Computed values

crystal, space group, theory, result
Na2Ge(OH)6, R-3, HSE06, computed bandgap in the monolayer limit 5.87 eV
LaHBrCl, "R3m, rhombohedral", HSE06, computed bandgap in the monolayer limit 5.44 eV
GeS₂, "P4₂/nmc, tetragonal", r2SCAN+rVV10, "computed bandgap in the monolayer limit 1.89 eV; computed E_g,dir (monolayer) 2.10 eV"
CrS6F2, C2/m, HSE06, computed bandgap in the monolayer limit 1.97 eV
C₃H₅LiO₂, "P2₁/c, monoclinic", r2SCAN+rVV10, computed bandgap in the monolayer limit 5.69 eV
C₈H₁₆FeN₄Na₂O₄S₂, "P2₁/c, monoclinic", HSE06, computed bandgap in the monolayer limit 5.07 eV
AlVTe₂O₈, "P2₁/c, monoclinic", HSE06, computed bandgap in the monolayer limit 4.53 eV
LiYBr₄, "P2/m, monoclinic", HSE06, computed bandgap in the monolayer limit 4.44 eV
SrSnOSe, Pnma, HSE06, computed bandgap in the monolayer limit 2.85 eV
CuAuBr2Cl2, C2/c, HSE06, computed bandgap in the monolayer limit 1.25 eV
BiInS, "C2/m, monoclinic", HSE06, computed bandgap in the monolayer limit 1.77 eV
PdTe₂, "Cmc2₁, orthorhombic", r2SCAN+rVV10, "computed bandgap in the monolayer limit 0.24 eV; computed E_g,dir (monolayer) 0.80 eV; computed SOC-included band gap E_g of the monolayer 0.00 eV"